Formula & Symmetry & Functional & Remark & Result & measured \\
\hline
TlMnCl4 & R-3 & r²SCAN & - & maximum atomic magnetic moment μ_max 3.61 Bohr magnetons; Js 0.29 T; min(E_non-FM) − EFM 45 meV per magnetic atom & - \\
orthorhombic Cu2OCl2 & Fddd & r2SCAN+rVV10 & - & maximum atomic magnetic moment μ_max 0.57 Bohr magnetons; Js 0.00 T; min(E_non-FM) − EFM -22 meV per magnetic atom & ordered moment 0.64 μB (for Cu, powder neutron diffraction) \\
rhombohedral CmBO3 & R-3c & r2SCAN+rVV10 & - & maximum atomic magnetic moment μ_max 6.43 Bohr magnetons; Js 0.00 T; min(E_non-FM) − EFM -6 meV per magnetic atom & - \\
triclinic manganous bromide (MnBr2) & P-1 & r2SCAN+rVV10 & - & maximum atomic magnetic moment μ_max 4.44 Bohr magnetons; Js 0.24 T; min(E_non-FM) − EFM -39 meV per magnetic atom & MnBr2 (CdI2 type, P-3m1): ordered moment 5 μB (for Mn) \\
tetragonal Rb2CuCoCl6 & P4/mmm & r2SCAN+U+rVV10 & - & maximum atomic magnetic moment μ_max 2.65 Bohr magnetons; Js 0.11 T; magnitude of the spin polarization at the Fermi level 58 %; min(E_non-FM) − EFM 25 meV per magnetic atom & - \\
monoclinic GdBrCl2 & P2_1/m & r2SCAN+rVV10 & the magnetic order is undecided & maximum atomic magnetic moment μ_max 6.98 Bohr magnetons; Js 0.81 T; min(E_non-FM) − EFM 0.0 meV per magnetic atom & - \\
hexagonal Nb3Co3Be2P & P-6 & r²SCAN & - & maximum atomic magnetic moment μ_max 1.35 Bohr magnetons; Js 0.00 T; magnitude of the spin polarization at the Fermi level 0.0 %; min(E_non-FM) − EFM -13 meV per magnetic atom & - \\
perovskite neodymium manganite & - & r2SCAN+U+rVV10 & 4f moments left out; the magnetic order is undecided & maximum atomic magnetic moment μ_max 3.36 Bohr magnetons; Js 0.78 T; magnitude of the spin polarization at the Fermi level 100 %; min(E_non-FM) − EFM 5 meV per magnetic atom & ordered moment 4.1 μB (orthorhombic perovskite, for Mn, 2 K, A-type antiferromagnetic Mn order, neutron powder diffraction) \\
trigonal Li3Gd5Pt3Te9 & P31m & r2SCAN+rVV10 & the magnetic order is undecided & maximum atomic magnetic moment μ_max 7.02 Bohr magnetons; Js 0.43 T & - \\
tetragonal La2Cu2O5 & I4_1/amd & r²SCAN & - & maximum atomic magnetic moment μ_max 0.54 Bohr magnetons; Js 0.00 T; min(E_non-FM) − EFM -71 meV per magnetic atom & - \\
tetragonal CoTaTe & P4/nmm & r2SCAN+rVV10 & the magnetic order is undecided & maximum atomic magnetic moment μ_max 1.02 Bohr magnetons; Js 0.11 T; magnitude of the spin polarization at the Fermi level 38 %; min(E_non-FM) − EFM 1.8 meV per magnetic atom & - \\
trigonal Cr2SbO6 & P-31c & GGA-PBE & - & maximum atomic magnetic moment μ_max 2.25 Bohr magnetons; Js 0.62 T; magnitude of the spin polarization at the Fermi level 100 %; min(E_non-FM) − EFM 5 meV per magnetic atom & - \\
tetragonal Mn3Ni2Al & P4/mmm & r²SCAN & the magnetic order is undecided & maximum atomic magnetic moment μ_max 3.84 Bohr magnetons; Js 1.94 T; magnitude of the spin polarization at the Fermi level 43 %; min(E_non-FM) − EFM 4 meV per magnetic atom & - \\
orthorhombic Na2FeN2 & Ibam & r²SCAN & - & maximum atomic magnetic moment μ_max 2.36 Bohr magnetons; Js 0.00 T; magnitude of the spin polarization at the Fermi level 0.0 %; min(E_non-FM) − EFM -233 meV per magnetic atom & - \\
rhombohedral Ti2Fe3Sb2 & R3m & r²SCAN & - & maximum atomic magnetic moment μ_max 1.53 Bohr magnetons; Js 0.00 T; magnitude of the spin polarization at the Fermi level 0.0 %; min(E_non-FM) − EFM -37 meV per magnetic atom & - \\
monoclinic MoSeCl3 & C2/c & GGA-PBE & - & maximum atomic magnetic moment μ_max 0.76 Bohr magnetons; Js 0.00 T; min(E_non-FM) − EFM -20 meV per magnetic atom & - \\